Simulation summary

Crystal, Space group, System, Theory, Result
K2MoO3S, C2/m, -, r2SCAN, band gap pressure coefficient -34.3 meV/GPa; theoretical volume deformation potential of the band gap a_V 0.87 eV; theoretical change in the smallest direct energy gap per unit volumetric strain 1.17 eV; bulk modulus −V(∂P/∂V) 25.3 GPa
BBe2F2O3Rb, R-3c, -, r2SCAN, Rb 4p electron count per atom (filled states) 6.0; Rb 4p-band center vs. VBM (occupied states) -7.29 eV; B 2p electron count per atom (filled states) 1.1; B 2p-band center vs. VBM (occupied states) -3.98 eV; O 2p electron count per atom (filled states) 5.0; O 2p-band center vs. VBM (occupied states) -2.61 eV
Ba2Pt4Sn3Y, P-4m2, -, r2SCAN, spectral width of the hyperbolic regime 0.00 eV; average interband dielectric loss factor ε″ over the 800–2500 nm band 30
Al5Ni2Zr, I4/mmm, -, r2SCAN, total e–ph coupling constant 0.21; proportion of the total e-ph coupling strength λ carried by the three lowest-lying branches 29 %; T_c 0.00 K; T_c^aniso 0.00 K; electronic heat capacity coefficient renormalised by electron-phonon coupling 6.6 mJ/(K² mol of formula units); N(E_F) for both spins 0.29 per eV per atom
MgTe, Fm-3m, +1% uniaxial strain along [001], LDA, absorption edge at α = 10 μm⁻¹ 2.468 eV; reflectance at 589 nm 33.09 %; real part of the complex refractive index at 589 nm 3.708; extinction coefficient at 589 nm 0.006; real part of the complex refractive index at 193 nm 1.238; extinction coefficient at 193 nm 2.748
IO6RhSr, P312, -, BLYP, heat of formation -1.09 eV atom⁻¹
B20-type GeRh, -, -, HSE06+SOC, undoped thermopower S at room temperature with relaxation time inversely proportional to the DOS -9 uV/K; undoped thermopower S at 600 K with relaxation time inversely proportional to the DOS -24 uV/K; undoped thermopower S at 900 K with relaxation time inversely proportional to the DOS -34 uV/K
AtB12H12Rb3, R-3m, -, r²SCAN shifted to the HSE06 gap+SOC, direct absorption onset at α = 1 μm⁻¹ 4.64 eV; theoretical absorption threshold measured from the band-gap energy 0.09 eV; direct absorption onset at α = 10 μm⁻¹ 5.69 eV; direct-transition absorption coefficient α(589 nm) 0.00 per μm; limiting efficiency of a 0.5-micrometre-thick solar cell based on the direct absorption spectrum 0.0 %